First-principles data

crystal & space group & system & theory & remark & result \\
\hline
YPd$_2$Ge$_2$ & P4/nmm, no. 129 & - & r²SCAN & - & 4p orbital population per Ge atom (occupied states) 2.9; Ge 4p-band center vs. E$_F$ (occupied states) -3.50 eV \\
ordered Ga$_{0.125}$Al$_{0.875}$N & Cm, no. 8 & T/K = 300 & r²SCAN & - & phononic part of the thermal conductivity for heat flow along the crystallographic a axis 120 W/m-K; κ$_{ph}$ ∥ b 150 W/m-K; lattice thermal conductivity κ$_l$ in the c direction 140 W/m-K \\
Sr$_4$CoSbO$_8$ & Cmmm, no. 65 & - & r2SCAN+U & - & enthalpy of formation -2.55 eV per atom \\
CuNb13O33 & C2/m & Nb on Cu's site & DD-RSH-CAM & By its imaginary polar vibration the perfect crystal would distort at 0 K, and these numbers are for the undistorted form & transition level ε(3+/2+) measured from the VBM 2.71 eV; transition level ε(3+/2+) measured down from the CBM 0.31 eV \\
Cu2GaAlS4 & I-42m & - & r²SCAN & signs depend on the cell's orientation & electrooptic constant r$_{41}$ 0.64 pm/V; electrooptic constant r$_{63}$ -0.16 pm/V \\
ZnCdTe (Zn fraction 0.0625)/CdSeTe (Te fraction 0.8125) heterostructure on Hg$_{0.5625}$Cd$_{0.4375}$Te(001) & - & - & HSE06+SOC & - & conduction band offset E$_c$(second layer) − E$_c$(first layer) -0.200 eV; valence band offset E$_v$(first layer) − E$_v$(second layer) 0.060 eV; calculated E$_g$(first layer) 1.265 eV; calculated E$_g$(second layer) 1.125 eV \\
Ga$_2$PoS$_4$ & I4/m, no. 87 & - & r²SCAN & - & DOS effective mass m$_d$* of the conduction band 1.1 m_0; N$_c$ at 300 K 2.8e+19 per cm³; energy separation to the next conduction band 0.42 eV; m$_h$ 1.2 m_0; hole DOS effective mass 1.8 m_0; effective density of states for holes at T = 300 K 5.9e+19 per cm³ \\
K$_2$LaNb$_6$Cl$_{18}$ & R-3, no. 148 & - & r²SCAN & - & EFG tensor eigenvalue V$_{zz}$ for K 0.188 ×10²¹ V/m²; asymmetry parameter η of the K EFG tensor 0.00; K NQCC (absolute value) 0.275 MHz; position of the highest-frequency peak in the potassium NQR spectrum 0.137 MHz; EFG tensor eigenvalue V$_{zz}$ for La -0.086 ×10²¹ V/m²; asymmetry parameter η of the La EFG tensor 0.00 \\
PtZn on top of a-SiO$_2$ & - & - & r2SCAN with HSE06 band edges & a learned potential made the glass; doubtful & hole barrier height 5.25 eV \\
NiAs-type titanium monosulphide (10-10) & - & - & PBEsol & - & surface energy σ 1.34 J/m^2 \\
single-layer SnSe$_2$/VS$_2$ interface & - & - & r2SCAN+rVV10 with HSE06 band edges & this method failed a lab check: a barrier's change between two contacts, against spectra & electron barrier height 0.453 eV; hole barrier height 0.982 eV \\
Pb$_2$PaVO$_6$ & P2$_1$/c, no. 14 & - & r²SCAN & - & V-projected spin moment magnitude from a calculation with spin-orbit coupling 1.48 μB \\
W2MnFe3 & P63/mmc & - & r²SCAN & - & ε$_1$ at 633 nm -4.0; ε$_2$ at 633 nm 34 \\
Sr$_4$PdBi$_2$Sb$_2$ & C2/m, no. 12 & - & HSE06 & - & calculated energy gap including spin-orbit interaction 0.00 eV \\
RhPdZnSn & F-43m & - & r²SCAN & - & Pd–Zn nearest-neighbor distance 2.72 Å; Rh–Sn nearest-neighbor distance 2.72 Å; Rh–Zn nearest-neighbor distance 2.72 Å \\
cobalt distannide (CoSn$_2$) & I4/mcm, no. 140 & substitutional Ge impurity at the Co site, site fraction 1/8 & r²SCAN & - & substitution energy E$_{sub}$ 1.39 eV \\